AlFe3Ta2 in P63/mmc by r2SCAN + SOC -> magnetic anisotropy constant 4.69 MJ/m³, magnetic anisotropy energy 0.80 meV per magnetic atom
BiCsS2 in R-3m by PBEsol -> long-wavelength refractive index (mean over directions) 2.822
cesium fluorosulfate (CsSO3F) in P21/c, (010) surface, top layer OF, then Cs by r²SCAN -> surface energy 0.15 J/m²
TaCoSi in F-43m by WC -> calculated smallest direct gap 1.636 eV
InSiTe3 in P-31m, -2.4% uniaxial strain along [1-100] by LDA (remark: without LO-TO splitting) -> highest zone-center phonon 490 cm⁻¹
Al3AgNi2 in P4/mmm, (110) surface, 6.1 Å film by r²SCAN -> surface energy 1.47 J/m²
fcc copper (111) contact on hexagonal molybdenum disulfide (0001) by r2SCAN+rVV10 with HSE06 band edges (remark: this method failed a lab check: a barrier's change between two metals on one substrate) -> electron barrier 0.449 eV, hole barrier 0.997 eV
hexagonal niobium diboride (10-11) deposited on monoclinic niobium diantimonide (20-1) by r2SCAN+rVV10 -> work of separation 1.68 J/m², shortest distance across 2.25 Å, contact potential -0.401 eV
Pt3Mg in I4/mmm by r²SCAN -> unscreened plasma energy of free electrons 4.13 eV, least unscreened plasma energy over polarisations 2.89 eV, lowest plasmon 20.62 eV, plasmonic quality −ε1/ε2 at 633 nm 0.25, sunlight absorbed by an opaque piece 33 %, daylight through a 10 nm film 16 %
CsNa2CrO4 in I-42m by r2SCAN+U -> energy above hull 27 meV/atom, density 3.70 g/cm³
Au2CuCa2 in Immm by r²SCAN -> elastic constant (C44) 23.0 GPa, elastic constant (C55) 17.6 GPa, elastic constant (C66) 44.5 GPa
indium vanadate (InVO4) in Cmcm by r²SCAN -> lattice thermal conductivity in its best direction at 300 K by the Boltzmann equation in r2SCAN 14.84 W/(m K)